First-principles data

B13 C3 N12 [P-6, hexagonal] by r2SCAN meta-GGA => unit cell volume 532.0 Å³, number of formula units Z 2, volume per atom 9.500 Å³
TaSi4C5 [P3m1] by DFT (PBEsol) => unit-cell volume 111.1 Å³, number of atoms in the cell 10, volume per atom 11.11 Å³